First-principles data

Ni3VS4 (P-43m) by HSE06 -> computed lowest direct bandgap 1.38 eV
K<sub>2</sub>CaMgF<sub>6</sub> (Fm-3m, cubic) by PBEsol -> Poisson's ratio from the Hill-averaged bulk and shear moduli 0.278, polycrystalline longitudinal sound velocity 6.009 km s⁻¹, shear sound speed (polycrystalline) 3.331 km s⁻¹, elastic-constant Debye temperature T<sub>D</sub> 450.9 K
CaAu<sub>6</sub>Si<sub>2</sub> (P4/mmm, tetragonal) by r²SCAN -> D(E<sub>F</sub>) 0.28 per eV per atom
T2-MgAl<sub>2</sub>C<sub>2</sub> by the study of doping limits (r2SCAN, against HSE06's band edges) -> CBM energy minus n-type Fermi-level pinning energy 0.224 eV, p-type dopability limit above the valence band edge -0.09 eV
Ce<sub>3</sub>Pr<sub>4</sub>PmN<sub>8</sub> (R-3m, rhombohedral) by HSE06 (remark: 4f moments left out) -> largest absolute integrated magnetization in any Ce atomic sphere 0.84 μB
RbGdCdSe<sub>3</sub> (Cmcm, orthorhombic) by r2SCAN+rVV10 -> Curie–Weiss θ -8.1 K
Ti<sub>4</sub>Ta<sub>2</sub>C<sub>3</sub>S<sub>3</sub> (C2/c, monoclinic) by HSE06 -> computed E<sub>g</sub> 0.00 eV
RbLaSnS<sub>4</sub> (P2<sub>1</sub>/m, monoclinic) by HSE06 -> computed E<sub>g</sub> 3.08 eV